Compound & Symmetry & Method & Result \\
\hline
Ag2NiTeO6 & P-1 & r2SCAN+U & unit cell volume 239.0 Å³; number of atoms in the cell 20; volume per atom 11.95 Å³ \\
1T-TaS2 & P-3m1 & PBE+D3(BJ) & conventional cell volume (Z = 1) 55.43 Å³ \\
Pb$_2$CuNi & #164 & r²SCAN & unit cell volume (4 atoms) 78.29 Å³ \\
Ag2HgGeTe4 & I-42m & r2SCAN+rVV10 & cell volume (16 atoms) 506.4 Å³ \\
CoB$_2$SnO$_6$ & #148 & r²SCAN & conventional cell volume (hexagonal axes) 288.5 Å³; number of atoms in the cell 30 \\
PdPt$_3$Fe$_4$ & #2 & GGA-PBEsol & volume of the unit cell (Z = 1) 106.9 Å³; volume per atom 13.36 Å³ \\
Ni$_3$Sb$_2$As$_2$ & #14 & r²SCAN & unit-cell volume (14 atoms) 239.1 Å³ \\
TaAs$_2$S$_2$ & #160 & r2SCAN+D3 & unit cell volume (hexagonal axes, Z = 3) 315.9 Å³ \\
Rb$_2$PH$_2$ & #8 & r²SCAN & unit cell volume 540.4 Å³; number of atoms in the cell 20 \\
InSbS$_2$ & #166 & r2SCAN+rVV10 & conventional cell volume (hexagonal axes, Z = 3) 295.1 Å³ \\
hexagonal AlPdY & - & r²SCAN & unit cell volume 178.7 Å³; number of atoms in the cell 9 \\
Ti$_3$TaSb$_2$P$_2$ & #156 & r2SCAN+SOC & volume of the unit cell 145.1 Å³; number of formula units Z 1; volume per atom 18.13 Å³ \\
HgZnTe2 & P63mc & GGA-PBE & cell volume 264.9 Å³; number of atoms in the cell 8 \\
K2NaSbO4 & I-4 & LDA & cell volume (16 atoms) 267.8 Å³ \\
CuRhWTi & #99 & PET-OMAD-S (machine-learned potential) & cell volume 56.35 Å³; number of atoms in the cell 4; volume per atom 14.09 Å³ \\
ZnMg$_3$C$_4$N$_8$ & #5 & GGA-PBEsol & volume of the unit cell 436.5 Å³; number of formula units Z 2; volume per atom 13.64 Å³ \\